First-principles data

Formula & Space group & Method & Result \\
\hline
Y5Mg2Fe2 & Cmce, No. 64 & r2SCAN & energy above the convex hull 125 meV per atom; atomization energy per atom 3.64 eV atom⁻¹; density of states at the Fermi level 0.75 per eV per atom; γ_band 15.93 mJ/(mol K²); calculated density 4.22 g cm⁻³ \\
Sc2Mo & P4/nmm, No. 129 & r2SCAN & energy above the convex hull 45 meV per atom; atomization energy per atom 4.52 eV atom⁻¹; density of states at the Fermi level 0.76 per eV per atom; γ_band 5.37 mJ/(mol K²); calculated density 4.82 g cm⁻³ \\
Ca8PdAu2 & C2/m & r2SCAN & energy above the convex hull 53 meV per atom; atomization energy per atom 2.98 eV atom⁻¹; density of states at the Fermi level 0.63 per eV per atom; γ_band 16.2 mJ/(mol K²); calculated density 3.60 g cm⁻³; heat of formation with spin-orbit effects included -0.473 eV atom⁻¹ \\
Sr2In2Ga & C2/m, No. 12 & r2SCAN & energy above the convex hull 30 meV per atom; atomization energy per atom 2.81 eV atom⁻¹; density of states at the Fermi level 0.34 per eV per atom; γ_band 4.00 mJ/(mol K²); calculated density 5.20 g cm⁻³ \\
Rh5Al & Cmmm, No. 65 & r2SCAN & energy above the convex hull 67 meV per atom; atomization energy per atom 5.45 eV atom⁻¹; density of states at the Fermi level 1.08 per eV per atom; γ_band 15.24 mJ/(mol K²); calculated density 10.94 g cm⁻³ \\
PdPt2Cu & Imma, No. 74 & r2SCAN & energy above the convex hull 0.0 meV per atom; atomization energy per atom 4.96 eV atom⁻¹; density of states at the Fermi level 0.86 per eV per atom; γ_band 8.12 mJ/(mol K²); calculated density 16.2 g cm⁻³; heat of formation with spin-orbit effects included -0.121 eV atom⁻¹ \\
La8C8Cl5 & P21/c, No. 14 & r2SCAN & energy above the convex hull 2 meV per atom; atomization energy per atom 5.97 eV atom⁻¹; density of states at the Fermi level 0.32 per eV per atom; γ_band 15.5 mJ/(mol K²); calculated density 5.12 g cm⁻³ \\
Sc2CoIr3Si4 & P-4m2, No. 115 & r2SCAN & energy above the convex hull 71 meV per atom; atomization energy per atom 6.21 eV atom⁻¹; density of states at the Fermi level 0.57 per eV per atom; γ_band 13.4 mJ/(mol K²); calculated density 9.10 g cm⁻³; heat of formation with spin-orbit effects included -0.919 eV atom⁻¹ \\
Hf5Si4 & P41212 & r2SCAN & energy above the convex hull 6 meV per atom; atomization energy per atom 6.45 eV atom⁻¹; density of states at the Fermi level 0.51 per eV per atom; γ_band 10.89 mJ/(mol K²); calculated density 10.5 g cm⁻³; heat of formation with spin-orbit effects included -0.847 eV atom⁻¹ \\
Sc5Ge2Sb2 & Cmce, No. 64 & r2SCAN & energy above the convex hull 0.0 meV per atom; atomization energy per atom 4.69 eV atom⁻¹; density of states at the Fermi level 0.76 per eV per atom; γ_band 16.20 mJ/(mol K²); calculated density 5.15 g cm⁻³; heat of formation with spin-orbit effects included -1.029 eV atom⁻¹ \\
LaNiIrSnP & P4/nmm, No. 129 & r2SCAN & energy above the convex hull 80 meV per atom; atomization energy per atom 5.31 eV atom⁻¹; density of states at the Fermi level 0.56 per eV per atom; γ_band 6.60 mJ/(mol K²); calculated density 9.59 g cm⁻³; heat of formation with spin-orbit effects included -0.829 eV atom⁻¹ \\
MnPd12Pt3 & P4/mmm, No. 123 & r2SCAN & energy above the convex hull 21 meV per atom; atomization energy per atom 4.45 eV atom⁻¹; density of states at the Fermi level 1.33 per eV per atom; γ_band 50.2 mJ/(mol K²); calculated density 13.29 g cm⁻³; heat of formation with spin-orbit effects included -0.113 eV atom⁻¹ \\